1. CaMg3O4 (Pmmm): r²SCAN electron–LO-phonon coupling constant αe 2.08, electron polaron binding energy Ep 156 meV, electron polaron mass 0.54 m_0, Fröhlich electron-phonon coupling parameter for holes 4.57, hole-polaron binding energy Eb 354 meV, polaron effective mass mp* (holes) 7.8 m_0
2. amorphous Hf57Ta43 oxide: r2SCAN+rVV10 (remark: a learned potential made the glass) phonon heat capacity Cv(100 K) in the harmonic approximation 0.121 J/g·K, phonon heat capacity Cv(150 K) in the harmonic approximation 0.177 J/g·K, phonon heat capacity Cv(200 K) in the harmonic approximation 0.221 J/g·K, phonon heat capacity Cv(250 K) in the harmonic approximation 0.254 J/g·K, phonon heat capacity Cv(300 K) in the harmonic approximation 0.279 J/g·K, phonon heat capacity Cv(400 K) in the harmonic approximation 0.311 J/g·K
3. KDyS2(10-14) deposited on ZnGa2O4(100): r2SCAN+rVV10 shortest film–substrate distance 2.13 Å, interfacial dipole shift -2.07 eV
4. tetragonal Co5PtCu (I4mm, #107), +1.5% shear, axes [110] and [001]: HSE12 (remark: doubtful: the cells may be in different spin or electronic states, so their differences needn't come from the stated change) density of states within about 0.2 eV of the Fermi energy 0.254 states/eV per atom, spin polarization near EF -19.50 %, maximum local spin moment 2.315 μB
5. monoclinic Li3AgTh2Te6 (C2/m, #12): r2SCAN+rVV10 ⟨V_Bader⟩(Li) 4.3 Å^3, ⟨V_Bader⟩(Ag) 21.9 Å^3, ⟨V_Bader⟩(Th) 23.5 Å^3, ⟨V_Bader⟩(Te) 44.6 Å^3
6. monoclinic CaGe4O9 (C2, #5), Ge self-interstitial: r2SCAN with HSE06 band edges charge-state transition level (2+/4+) referenced to the VBM 1.53 eV, charge-state transition level (2+/4+) under the CBM 3.64 eV, charge-state transition level (+/2+) referenced to the VBM 4.12 eV, charge-state transition level (+/2+) under the CBM 1.04 eV
7. orthorhombic Ca2NiIrZn (Imm2, #44): r²SCAN reflectivity at 450 nm 45 %, reflectivity at 550 nm 46 %, reflectivity at 633 nm 50 %, reflectivity at 650 nm 51 %
8. magnesite (MgCO3), ε_[1-100] = -3%, uniaxial: ωB97X calculated Eg^dir 13.02 eV
9. InSe3 (P1): r2SCAN+rVV10 phonon free energy at 50 K 23 meV/atom, phonon free energy at 100 K 16 meV/atom, phonon free energy at 200 K -10 meV/atom, phonon free energy at 298 K -48 meV/atom, phonon free energy at 600 K -208 meV/atom, phonon free energy at 1000 K -479 meV/atom
10. hexagonal TiNbWN3 (P-6, #174): MS-B86bl volume 10.2 Å^3/atom
11. trigonal YMnNi2As2 (P-3m1, #164): r²SCAN maximum atomic magnetic moment μ_max 3.83 μB, Js 0.00 T, magnitude of the spin polarisation P at the Fermi energy 0.00 %, energy gain of the FM state over the most stable alternative spin configuration -11.1 meV per magnetic atom
12. Ti3Nb2MoB4 (Amm2): r²SCAN reflectivity at 450 nm 49 %, reflectivity at 550 nm 55 %, reflectivity at 633 nm 55 %, reflectivity at 650 nm 55 %
13. tetragonal Rb2PtH4 (P42/mnm, #136): r²SCAN frequency of the strongest IR mode 1668 cm⁻¹, integrated IR intensity (strongest peak) 1733 km/mol, total IR intensity 3668 km/mol, ωLO,max 1732 cm⁻¹
14. triclinic Ni2V3W(PO4)6 (P1, #1): r2SCAN+U Pugh's ductility index (B/G) 2.76, longitudinal wave velocity 7.45 km s⁻¹, sound velocity vT (shear mode) 3.68 km s⁻¹, Debye sound velocity vD 4.13 km s⁻¹, Debye temperature TD 536 K, minimal lattice thermal conductivity (k_min) 1.6 W/(m·K)
15. Sr3SiO (Pnma): HSE06 + spin-orbit coupling relaxation-time-normalized electrical conductivity of the undoped crystal parallel to the a axis at 600 K 0.0039 ×10¹⁸ per Ω m s, relaxation-time-normalized electrical conductivity of the undoped crystal parallel to the a axis at 900 K 0.081 ×10¹⁸ per Ω m s, undoped electrical conductivity over relaxation time along the b axis at 600 K 0.0052 ×10¹⁸ per Ω m s, undoped electrical conductivity over relaxation time along the b axis at 900 K 0.096 ×10¹⁸ per Ω m s, undoped electrical conductivity over relaxation time along the c axis at 600 K 0.0038 ×10¹⁸ per Ω m s, undoped electrical conductivity over relaxation time along the c axis at 900 K 0.078 ×10¹⁸ per Ω m s
16. MgAl2Se4/HfSSe heterobilayer: r2SCAN+rVV10 with HSE06 band edges (remark: unreliable, as it has next to no gap) CBM of the top layer relative to the bottom layer 1.51 eV